Calculated properties

At the DFT-PBEsol level, Al4NAs3 in Amm2 (ε_biax = +3% in the (010) plane) shows a ΔE vs. the undeformed cell of 15.17 meV per atom and a mean in-plane stress σ_∥ (positive = tensile) of 4.170 GPa.

According to r²SCAN+rVV10, TlScCl4 in P2/c has a volume per atom of 29.1 Å^3/atom.

According to r²SCAN with HSE06 band edges, the fluorine vacancy in PbFCl-type NdSF (at the chemical potential limit most favorable to the defect) has a defect formation energy at the valence band maximum (q = +1) of -1.47 eV and a defect formation energy at the valence band maximum (q = 0) of 0.67 eV.

According to r²SCAN+rVV10 with HSE06 band edges, the magnesium vacancy in ordered Mg0.5Zn0.5Te0.5Se0.5 in R3m (at the chemical potential limit most favorable to the defect) (remark: further charges may be stable) has a defect formation energy at mid-gap of 0.81 eV.

At the DFT-HSE06 level, BeAl2Si2C4 in P63/mmc shows a computed band gap of 1.06 eV.

According to DFT-HSE06, Pb3VCl8 in C222 has a maximum absolute site-projected moment within V spheres of 2.52 μ_B.

According to DFT-r2SCAN, H4Hg2N2BrCl in Pmm2 (ε_biax = -1.2% in the (001) plane) has a m_e* of 0.50 m_0.

At the DFT-HSE06 level, a vacancy of In next to a vacancy of O in bixbyite In2O3 in Ia-3 (remark: the host may rearrange around v_In–v_O(+2)) shows a binding energy E_b (positive = bound) for Fermi level in the middle of the gap of 1.33 eV.

At the r²SCAN+rVV10 level, a (100) slab of chalcopyrite MgSnAs2 in I-42d shows a specific surface energy of 0.84 J/m^2.

At the DFT-r2SCAN level, Ca2Pd3Ga4Ge in P-4m2 shows a width of the hyperbolic region of 0.00 eV and a ⟨ε_2^inter⟩ (800–2500 nm) of 43.

According to DFT-r2SCAN, amorphous Ge39Te32Se29 (remark: a learned potential made the glass) has an ε_s of 16.343.

According to DFT-r2SCAN, La4Au2O in I4/mmm has a modulus of elasticity in shear of 22 GPa and a Young's modulus (Y) of 60 GPa.

According to DFT-r2SCAN, Mg2Pt2Ga3 in C2/m has a density of states at the Fermi level with spin-orbit coupling of 0.25 per eV per atom.

At the r²SCAN+rVV10 level, C12H14Cl8N2Sb2 in P-1 shows a V_zz at the N nucleus of -1.79 ×10²¹ V/m², a η of the EFG at N of 0.07, a magnitude of the N quadrupole coupling constant of 0.883 MHz, a highest zero-field quadrupole resonance frequency of the N nuclei of 0.678 MHz, a V_zz at the Sb nucleus of -14.2 ×10²¹ V/m² and a η of the EFG at Sb of 0.16.

According to r²SCAN+U+rVV10, Co(H2PO4)2·2H2O in P2_1/c has an n-type DOS effective mass of 32 m_0, an effective density of states in the conduction band at 300 K of 4.6e+21 cm⁻³, a splitting between the lowest CB and the next like-spin CB of 0.93 eV, an effective hole mass of 20 m_0, an in-plane hole effective mass of 18 m_0 and an effective hole mass for density of states calculations of 14 m_0.

According to DFT-HSE06, a native magnesium interstitial in spinel Er2MgSe4 (remark: further charges may be stable; 4f levels left out) has a (+2/+1) CTL above the VBM of 2.04 eV, a (+2/+1) CTL below the CBM of 0.14 eV, a (+1/0) CTL above the VBM of 2.15 eV and a (+1/0) CTL below the CBM of 0.03 eV.

According to r²SCAN+rVV10, C7H8S3 in P2_12_12_1 has an E_hull of 146 meV per atom, a cohesive energy of the solid of 4.55 eV per atom and a theoretical density of 1.57 g/cm3.

According to DFT-r2SCAN, Ba3Mg2In9 in Immm has a real relative permittivity (n² − k²) at 633 nm of -6.4 and an imaginary part of the dielectric constant at a wavelength of 633 nm of 28.

According to HSEsol, ordered W0.5Mo1.5Nb in Cmmm has a DOS within ~0.2 eV of E_F of 0.420 states/eV per atom.

According to r²SCAN+rVV10, CuCdAlS3 in C222_1 has a theoretical density of 4.09 g/cm3, an energy relative to competing phases of 19 meV per atom and a cohesive energy of the solid of 3.96 eV per atom.

At the r²SCAN+rVV10 level, La2Ag8Sn2O11 in P1 shows a computed lowest direct bandgap of 0.78 eV.

According to r²SCAN+rVV10, Bi2Te2S in P2_1/m has a specific heat at constant volume at 298 K of 0.172 J/g·K.

According to DFT-r2SCAN, BiSc4TeSe2 in P2/m has a V_zz at the Bi nucleus of -3.69 ×10²¹ V/m², a η of the EFG at Bi of 0.77, a magnitude of the Bi quadrupole coupling constant of 37.7 MHz, a highest zero-field quadrupole resonance frequency of the Bi nuclei of 5.97 MHz, a V_zz at the Te nucleus of 5.06 ×10²¹ V/m² and a η of the EFG at Te of 0.10.

According to r²SCAN+SOC, p-type conduction in tungstenite (WS2) in P6_3/mmc (remark: The undoped crystal's own electrons and holes change the coefficient by 10 μV/K or more up to 10¹⁸ per cm³ at 900 K, and the second set's often at heavier doping and lower temperature too. Those values hang on the gap, and on giving electrons and holes the same relaxation time. r2SCAN usually makes a gap too narrow. HSE06 gives these bands a gap of 1.51 eV) has a highest power factor normalised by the relaxation time at 300 K with a Seebeck coefficient of magnitude no less than 100 microvolts per K of 3.2 ×10¹⁰ W/(m K² s), a highest power factor normalised by the relaxation time at 600 K with a Seebeck coefficient of magnitude no less than 100 microvolts per K of 10 ×10¹⁰ W/(m K² s) and a highest power factor normalised by the relaxation time at 900 K with a Seebeck coefficient of magnitude no less than 100 microvolts per K of 20 ×10¹⁰ W/(m K² s).